DFT results

## InMg2SbN4 (Pmn21)
DFT-r2SCAN results
mean Mg Bader volume: 5.3 Å3
mean In Bader volume: 15.3 Å3
mean Sb Bader volume: 13.8 Å3
mean N Bader volume: 17.9 Å3

## Sc2SnP (Cmcm)
DFT-r2SCAN results
mean Sc Bader volume: 11.9 Å3
mean Sn Bader volume: 31.4 Å3
mean P Bader volume: 30.7 Å3

## PtPd3Sr2Si4 (P-4m2)
DFT-r2SCAN results
mean Sr Bader volume: 17.2 Å3
mean Pd Bader volume: 21.2 Å3
mean Pt Bader volume: 23.9 Å3
mean Si Bader volume: 15.8 Å3

## Sc3GeN (Cmcm)
DFT-r2SCAN results
mean Sc Bader volume: 12.0 Å3
mean Ge Bader volume: 31.2 Å3
mean N Bader volume: 15.0 Å3

## FeMgB4 (Pbam)
DFT-r2SCAN results
mean Mg Bader volume: 4.9 Å3
mean Fe Bader volume: 9.3 Å3
mean B Bader volume: 9.2 Å3

## Cs5P2Br2 (Cmce)
r2SCAN+rVV10 results
mean Cs Bader volume: 39.0 Å3
mean P Bader volume: 38.6 Å3
mean Br Bader volume: 45.6 Å3

## Sn4PtPd3Sr2 (P-4m2)
DFT-r2SCAN results
mean Sr Bader volume: 19.5 Å3
mean Pd Bader volume: 24.1 Å3
mean Pt Bader volume: 26.5 Å3
mean Sn Bader volume: 23.6 Å3

## Cr3KO8 (C2/m)
r2SCAN+U results
mean K Bader volume: 19.9 Å3
mean Cr Bader volume: 7.3 Å3
mean O Bader volume: 16.3 Å3

## AuY8Ge3Te4 (R-3m)
r2SCAN+rVV10 results
mean Y Bader volume: 16.6 Å3
mean Au Bader volume: 36.3 Å3
mean Ge Bader volume: 35.7 Å3
mean Te Bader volume: 40.4 Å3

## Ru2MgSc3 (P4/mmm)
DFT-r2SCAN results
mean Sc Bader volume: 11.8 Å3
mean Mg Bader volume: 22.6 Å3
mean Ru Bader volume: 27.6 Å3

## Np2UTl3S6 (C2/m)
r2SCAN+rVV10 results
mean Tl Bader volume: 30.3 Å3
mean U Bader volume: 21.2 Å3
mean Np Bader volume: 21.1 Å3
mean S Bader volume: 28.4 Å3

## ZrBi2SrO6 (R3)
DFT-r2SCAN results
mean Sr Bader volume: 16.8 Å3
mean Bi Bader volume: 19.9 Å3
mean Zr Bader volume: 10.8 Å3
mean O Bader volume: 15.2 Å3